1. Cs₅Pb₂S₄ (cesium lead sulfide) (#12): r²SCAN+rVV10 luminous transmittance of a 10 nm thick film 80 %, width of the hyperbolic region 0.66 eV, mean interband ε″ (800–2500 nm) 0.42
2. V₃AlB₄ (vanadium aluminum boride) (#47): r2SCAN meta-GGA real part of the dielectric function at 633 nm 9.9, imaginary part of the dielectric function at 633 nm 21
3. Fm-3m CaF2(111) on P63/mmc Al5C3N(0001): r²SCAN+rVV10 with HSE06 band edges valence band lineup (film measured from the substrate) -5.47 eV, conduction band lineup (film measured from the substrate) 1.73 eV
4. Ge1 K4 Se4 (#218), arsenic substitutional on selenium (As_Se), Wyckoff 24i, at 0.1 0.35 0.61 in direct coordinates: r²SCAN+rVV10 with HSE06 band edges transition level ε(+1/+2) measured from the VBM 0.04 eV, transition level ε(+1/+2) measured down from the CBM 3.19 eV, transition level ε(0/+1) measured from the VBM 0.94 eV, transition level ε(0/+1) measured down from the CBM 2.30 eV, transition level ε(-1/0) measured from the VBM 1.96 eV, transition level ε(-1/0) measured down from the CBM 1.28 eV
5. B2 IrAl (Pm-3m): r2SCAN meta-GGA electron–phonon coupling constant λ 0.09, Σλ_ν/λ for the three lowest phonon branches (ν = 1–3) 83 %, superconducting Tc 0.00 K, anisotropic Tc 0.00 K, renormalized Sommerfeld coefficient γ0(1 + λep) 0.93 mJ/(K² mol of formula units), electronic density of states N(EF) for both spin directions 0.18 per eV per atom
6. Al1 Mg3 Mo5 Na1 O20 (#2): r2SCAN meta-GGA nearest-neighbour Mo–O distance 1.72 Å, nearest-neighbour Al–O distance 1.86 Å, nearest-neighbour Mg–O distance 2.01 Å, nearest-neighbour Na–O distance 2.25 Å
7. Cr1 Ge1 Se3 (#11): HSE06 hybrid DFT calculated E_gap 0.17 eV
8. NiMoO₄ (nickel molybdate) (#63), moments alternating up-down-up-down: r2SCAN meta-GGA net spin moment 0.00 μB/atom